DFT results

Zn(C2NF3)2(AsF6)2 (space group P21/c)
functional: HSE
calculated energy band gap: 8.18 eV

HfZrSe2Te2 (space group Cm)
functional: rev-vdW-DF2
calculated energy band gap: 0.00 eV